| Crystal | Method | Remark | φBn [eV] | φBp [eV] |
|---|---|---|---|---|
| P63/mmc VP(10-10) on R-3m Sr2NBr(10-11) | r²SCAN+rVV10 with HSE06 band edges | this method failed a lab check: a barrier's change between two metals on one substrate | 2.24 | 0.64 |